{"compound": "AlScSb2O6", "space_group": "R3", "method": "HSE06+D3", "unit cell volume (hexagonal axes) [Å³]": 429.9, "number of formula units Z": 3}
{"compound": "PdWSi", "space_group": "P-62m", "method": "PET-OMat-S (machine-learned potential)", "unit cell volume (Z = 3) [Å³]": 130.9}
{"compound": "HfGeSi2O8", "space_group": "I-4m2", "method": "DFT-PBE", "unit cell volume (Z = 2) [Å³]": 249.5}
{"compound": "MoWTaP3", "space_group": "R3", "method": "r2SCAN+D3(BJ)-ATM", "unit cell volume (hexagonal axes) [Å³]": 265.3, "number of formula units Z": 3, "volume per atom [Å³]": 14.74}
{"compound": "TaScN2", "space_group": "R3m", "method": "DFT-PBEsol", "unit cell volume (hexagonal axes, 12 atoms) [Å³]": 128.6}
{"compound": "CsGaH4", "space_group": "F-43m", "method": "DFT (r2SCAN)", "unit cell volume (Z = 4) [Å³]": 491.0, "volume per atom [Å³]": 20.46}
{"compound": "WRu3", "space_group": "Pm-3m", "method": "GAM", "unit cell volume (Z = 1) [Å³]": 56.80, "volume per atom [Å³]": 14.20}
{"compound": "Ca4AsSbO", "space_group": "I4mm", "method": "DFT (r2SCAN)", "unit cell volume [Å³]": 340.2, "number of atoms in the cell": 14}
{"compound": "Fr2Tl3InCl6", "space_group": "Amm2", "method": "r2SCAN+rVV10", "unit cell volume [Å³]": 861.9, "number of atoms in the cell": 24}
{"compound": "PdRb2O2", "space_group": "Cmc2_1", "method": "hybrid DFT (HSE06)", "unit cell volume [Å³]": 368.9, "number of atoms in the cell": 20}
{"compound": "PbCd5S3Se3", "space_group": "P3m1", "method": "DFT (r2SCAN)", "unit cell volume (12 atoms) [Å³]": 344.5}
{"compound": "AgCuAu2Sn2", "space_group": "Immm", "method": "PET-OMat-S (machine-learned potential)", "unit cell volume (12 atoms) [Å³]": 238.0}